First-principles data

| formula | space group | case | method | result |
|---|---|---|---|---|
| Cu3PSe4 | I-42m | Li incorporated on the Cu sublattice, 2a site, fractional coordinates 0, 0, 0, growth limit where the defect forms most readily | r2SCAN with HSE06 band edges | formation energy with Fermi level in mid gap 0.08 eV |
| Ta2Mo9 | C2/m | - | DFT (r2SCAN) | plasma frequency 6.40 eV; rms Fermi velocity 7.31 ×10⁵ m/s; resistivity times mean free path 9.55 ×10⁻¹⁶ Ω m²; lowest plasma frequency 6.09 eV; highest plasma frequency 6.60 eV; resistivity times mean free path along best axis 9.31 ×10⁻¹⁶ Ω m² |
| alpha-AsF6Na(01-12) slab | - | outermost layer F, subsurface 2 F, from the bulk band edges | DFT (r2SCAN) | surface electron affinity 3.8 eV |
| C6H16Cl2GeN8 | C2/c | - | r2SCAN+rVV10 | hole mass (at 6° from a) 15 m_e; hole mass (at 6° from the normal to the ab plane) 24 m_e |
| Mo5V4Zr | P4/mmm | - | DFT (r2SCAN) | interband ε2 (0.5 eV) 135; interband ε2 (0.75 eV) 54; interband ε2 (1 eV) 36; interband ε2 (1.25 eV) 35; interband ε2 (1.5 eV) 33; interband ε2 (2 eV) 27 |
| InNb2Zr2 | I4/mmm | - | r2SCAN with the coupling to phonons | Sommerfeld coefficient γ in r2SCAN 18.59 mJ/(mol K²) |
| TaFeGe | P4/nmm | - | DFT (r2SCAN) | mean spins with what they induce (Fe) 2.69 μB |
| K3Sr2PaO6 | C2/m | - | DFT (r2SCAN) | electron density of states mass 15 m_e; effective density of conduction states at 300 K 1.4e+21 per cm³; distance to the next conduction band 0.56 eV; hole mass 8.6 m_e; hole density of states mass 15 m_e; effective density of valence states at 300 K 1.5e+21 per cm³ |
| Au3Ba3Ga | C2/m | - | DFT (r2SCAN) | bulk modulus 32 GPa |
| O3Pt2 | Cmmm | - | DFT (r2SCAN) | unscreened plasma energy of free electrons 1.88 eV; least unscreened plasma energy over polarisations 1.18 eV; sunlight absorbed by an opaque piece 60 %; daylight through a 10 nm film 38 %; width of hyperbolic range 0.19 eV; mean interband ε2 from 800 to 2500 nm 12 |
| Pt9Zn2In | P4/mmm | - | DFT (r2SCAN) | unscreened plasma energy of free electrons 5.41 eV; least unscreened plasma energy over polarisations 4.86 eV; lowest plasmon 23.58 eV; sunlight absorbed by an opaque piece 34 %; daylight through a 10 nm film 13 %; width of hyperbolic range 0.00 eV |
| BaSrPbMn2Al9O20 | P1 | - | r2SCAN+U | formation energy -3.1 eV/atom |